Simulation summary

compound; symmetry; case; functional; result
PbHCl; P4/nmm, tetragonal; -; r2SCAN; computed band gap 2.11 eV
γ-TiAl; P4/mmm; -; PBEsol; "resistivity times mean free path, ρλ (in the basal plane) 7.920 10⁻¹⁶ Ω m²; resistivity times mean free path, ρλ (along c) 10.45 10⁻¹⁶ Ω m²"
lead bromochloride; P3m1, trigonal; -; rev-vdW-DF2; volume 33.2 Å³/atom
scheelite-type sodium periodate; -; -; BSE on r2SCAN; "linear dichroism of the O K edge 0.973 Mb; depth of the O K edge's first peak under the conduction band by the Bethe-Salpeter equation 2.9 eV"
Co2ZnAl4; I4/mmm; -; r2SCAN; "density 5.04 g/cm³; energy above competing phases 177 meV/atom; cohesive energy 3.81 eV/atom; states at Fermi level 0.41 per eV per atom"
Sr2CoN2; I4/mmm, tetragonal; -; r2SCAN; "largest atomic moment 2.06 μB; magnetisation 0.00 T; lead of parallel spins over the best other order -11 meV per magnetic atom"
LaPtSb2; P4/nmm, tetragonal; -; r2SCAN; energy of formation -0.95 eV/atom
InAl2N2P; P3m1; (11-20) surface, 3.5 Å film; PBEsol; surface electron affinity 3.79 eV